Calculated properties

monoclinic Sc4ZnSeS2 in P2/m, No. 10 by GGA-PBEsol → conventional cell volume 146.2 Å³, number of atoms in the cell 8
cubic Ti4Co7Ge6 in Im-3m, No. 229 by SevenNet-0 (machine-learned potential) → conventional cell volume 448.4 Å³, number of formula units Z 2, volume per atom 13.19 Å³
trigonal Hg2TeS in P3221, No. 154 by r²SCAN+rVV10 → conventional cell volume 333.6 Å³, number of formula units Z 3, volume per atom 27.80 Å³
monoclinic In2SnF6 in C2/m, No. 12 by OFR2 → conventional cell volume (Z = 2) 322.7 Å³
orthorhombic CaPbZr2O6 in Pmm2, No. 25 by SevenNet-0 (machine-learned potential) → conventional cell volume 149.5 Å³, number of atoms in the cell 10, volume per atom 14.95 Å³
rhombohedral IrCo2CuGa4 in R-3m, No. 166 by HSE06 (remark: doubtful: a missing or small moment may come from starting with too little spin, or none) → conventional cell volume (hexagonal axes, Z = 3) 301.3 Å³, volume per atom 12.55 Å³
monoclinic CdHg3Se3Te in Cm, No. 8 by PET-OMAD-S (machine-learned potential) → conventional cell volume 481.2 Å³, number of atoms in the cell 16
triclinic CaMgTl2BrCl5 in P1, No. 1 by GGA-PBEsol (remark: doubtful: the cells may differ in a second way, such as a distortion that only some of them made, so their differences needn't come from the stated change) → conventional cell volume (10 atoms) 266.2 Å³
monoclinic C5H13ClN2O2 in P21, No. 4 by r²SCAN+rVV10 → conventional cell volume (Z = 2) 383.2 Å³
monoclinic Fe5Co2 in C2/m, No. 12 by GGA-PBEsol → conventional cell volume (14 atoms) 154.5 Å³
Heusler LiAg2Sn by GGA-PBEsol → conventional cell volume (Z = 4) 281.2 Å³, volume per atom 17.57 Å³
sulvanite Cu3VS4 by r²SCANh → conventional cell volume (Z = 1) 156.9 Å³
tetragonal chromium(II) oxide (CrO) in P42/mmc, No. 131 by r²SCAN (remark: not the ground state) → conventional cell volume 46.42 Å³, number of formula units Z 2
LuCr2Al4 in I4/mmm by r²SCAN → conventional cell volume 231.4 Å³, number of formula units Z 2
monoclinic La2CuP2O in C2/m, No. 12 by r²SCAN+rVV10 → conventional cell volume 478.3 Å³, number of atoms in the cell 24, volume per atom 19.93 Å³
monoclinic Hf2AlC in C2/m, No. 12 by GGA-PBEsol → conventional cell volume (Z = 2) 130.1 Å³
orthorhombic Nb2CSi in Pmmn, No. 59 by GGA-PBE → conventional cell volume (8 atoms) 114.3 Å³, volume per atom 14.28 Å³
TiNi3 in Pmmn by GGA-PBEsol → conventional cell volume 90.83 Å³, number of formula units Z 2
tetragonal AgCuIn2Te4 in I-42m, No. 121 by LDA → conventional cell volume (Z = 2) 485.6 Å³
Li3NiC4 in Immm by PET-OMat-S (machine-learned potential) → conventional cell volume (16 atoms) 161.9 Å³, volume per atom 10.12 Å³
TiNbC2 in R-3m by r²SCAN → conventional cell volume (hexagonal axes, Z = 3) 128.5 Å³, volume per atom 10.71 Å³
tetragonal Sr2SnTiO6 in P4/mmm, No. 123 by MACE-MPA-0 (machine-learned potential) → conventional cell volume 130.4 Å³, number of atoms in the cell 10
tetragonal Na2SrCaHg2Bi2 in I-42d, No. 122 by r²SCAN+rVV10 → conventional cell volume 917.1 Å³, number of formula units Z 4
tetragonal PbGe4Se3Te2 in I4mm, No. 107 by GGA-PBEsol → conventional cell volume (Z = 2) 509.6 Å³